With r²SCAN, we obtain for Sc3MgZr4 in P-1, no. 2 a formation enthalpy of 0.05 eV atom⁻¹.
Calculations on SrLa2Se4 in Fd-3m with r²SCAN+rVV10 yield a formation enthalpy of -2.23 eV atom⁻¹.
Calculations on La2PmCuS5 in Cmc21, no. 36 with r²SCAN yield a formation enthalpy of -2.11 eV atom⁻¹.
Calculations on V4MnNiIrSn in P4/mmm (no spin) with r²SCAN yield a formation enthalpy of -0.10 eV atom⁻¹.
With r²SCAN, we obtain for Gd3BiO3 in C2/m, no. 12 a formation enthalpy of -2.96 eV atom⁻¹.
Calculations on Li2CeMnS4 in Imma, no. 74 with r²SCAN yield a formation enthalpy of -1.59 eV atom⁻¹.
Calculations on BiGeTe3 in P-31m, no. 162 with r²SCAN+rVV10 yield a formation enthalpy of -0.19 eV atom⁻¹.
With MS-PBEl, we obtain for W3MoS5Se3 in P3m1 (remark: doubtful: it includes the strain energy of another functional's geometry) a formation enthalpy of -0.63 eV atom⁻¹.
Calculations on HoTiSi in P4/nmm, no. 129 with r²SCAN yield a formation enthalpy of -0.74 eV atom⁻¹.
With r²SCAN+rVV10, we obtain for ScNiZn3Bi4 in P63/mmc a formation enthalpy of -0.06 eV atom⁻¹.
Calculations on half-Heusler zirconium nickel stannide in F-43m, no. 216 with r²SCAN yield a formation enthalpy of -0.75 eV atom⁻¹.
Calculations on Ti2AgAl in P4/mmm, no. 123 with r²SCAN yield a formation enthalpy of -0.21 eV atom⁻¹.
Calculations on Hf2IrAg in P4/mmm with PBEsol yield a formation enthalpy of -0.42 eV atom⁻¹.
Calculations on MgHf4Co5 in P4/mmm with r²SCAN yield a formation enthalpy of -0.31 eV atom⁻¹.
With r²SCAN, we obtain for Na3NdTb2S6 in C2/m, no. 12 a formation enthalpy of -2.12 eV atom⁻¹.
With r²SCAN+rVV10, we obtain for Hf2TaS2Se4 in P3m1, no. 156 (remark: doubtful: it includes the strain energy of another functional's geometry) a formation enthalpy of -1.41 eV atom⁻¹.